With r2SCAN, we obtain for In₉Ni₁₃ (P3̄m1) a unit-cell volume (Z = 1) of 319.4 Å³. Calculations on FeCrGe (P4/nmm) with r2SCAN yield a unit-cell volume (Z = 2) of 85.50 Å³ and a volume per atom of 14.25 Å³. Calculations on alumotantite (TaAlO₄) with r2SCAN yield a volume of the unit cell (Z = 4) of 240.0 Å³ and a volume per atom of 10.00 Å³. Calculations on Pt₄LiCa₂Ge₃ (P4̄m2) with PBEsol yield a volume of the conventional unit cell (10 atoms) of 179.9 Å³. Calculations on CdO (R3m) with PET-OMAD-S (machine-learned potential) yield a cell volume (hexagonal axes) of 388.7 Å³, a number of atoms in the cell of 24 and a volume per atom of 16.20 Å³. With HSE06, we obtain for Ta4Nb3 (P6/mmm) a unit-cell volume (Z = 1) of 128.6 Å³. With MACE-MPA-0 (machine-learned potential), we obtain for Cu₇LuO₁₂ (Im3̄) a volume of the conventional unit cell (Z = 2) of 392.3 Å³. Calculations on CePt3B (P4mm) with r2SCAN yield a volume of the conventional unit cell (5 atoms) of 82.10 Å³. With PBE, we obtain for Mn₂PCl (Cm) a unit cell volume of 150.1 Å³ and a number of atoms in the cell of 8. Calculations on Ni₂CoP₂O₈ (P2₁) with r2SCAN+U yield a unit-cell volume of 282.6 Å³ and a number of formula units Z of 2. With SevenNet-l3i5 (machine-learned potential), we obtain for Ru₃Ta₂Ca (P4/mmm) a unit cell volume of 104.5 Å³ and a number of formula units Z of 1. Calculations on NiCuCoAl (Pmmm) with r2SCAN yield a conventional cell volume of 45.15 Å³ and a number of atoms in the cell of 4. Calculations on Nb5Mn3 (P4/mmm) with SCAN+rVV10 yield a unit cell volume of 120.7 Å³ and a number of formula units Z of 1. Calculations on Ag₃Mg₄Ge (R3̄m) with rMS-RPBEl yield a unit cell volume (hexagonal axes) of 446.9 Å³ and a number of atoms in the cell of 24. With PET-OMat-S (machine-learned potential), we obtain for V₂SrO₆ (C2/c) a unit cell volume (36 atoms) of 674.1 Å³ and a volume per atom of 18.73 Å³. With r2SCAN, we obtain for Ti4InN (Cmcm) a unit cell volume of 366.5 Å³ and a number of atoms in the cell of 24.